Calculated properties

LiZnPO4·H2O [Pna21] by r2SCAN → αe 2.49, polaronic binding energy of a conduction electron 169 meV, m*_pol (electron) 0.88 m_e, Frohlich coupling strength for holes 9.92, effective LO phonon energy ħω_LO 66 meV
Ca3Al2(SeO3)6 [R-3c] by r2SCAN → convex hull distance ΔE_hull 0.0 meV per atom, atomization energy per atom 4.65 eV/atom, calculated density 3.96 g/cm3
NbVO4 [P2_1/c] by HSE06 → calculated minimum vertical gap between the valence and conduction bands 2.51 eV
La5CoAl2 [Pbam] by r2SCAN → bulk modulus 40 GPa
Na3Pb2PaSe6 [C2/m] by r2SCAN+rVV10 → energy offset between the first and second valence bands 0.41 eV
BaW6Br3Cl11 [P21], (001) surface by r2SCAN → valence band maximum below the vacuum level 6.5 eV
TaRhB2 [Pnma] by r2SCAN → V/N 11 Å3/atom
Co7AuAs16O48 [C2/m] by r2SCAN+U → G 75 GPa, modulus of elasticity in tension 195 GPa
Cs2KAu3As2 [R-3m] by r2SCAN+rVV10 → electron effective mass 0.67 m_e
Cs4AlSbCl12 [P4/mmm] by r2SCAN+rVV10 → V/N 29 Å3/atom
Th3MoN6 [Cmc2_1] by r2SCAN → zz component of the Mo electric-field-gradient tensor in its principal axis system -13.8 ×10²¹ V/m², quadrupole asymmetry parameter for molybdenum 0.19, Mo NQCC (absolute value) 7.36 MHz, max. NQR freq. (Mo) 2.19 MHz
Ba4N2FCl [R-3m] by PBEsol0 → V/N 24 Å3/atom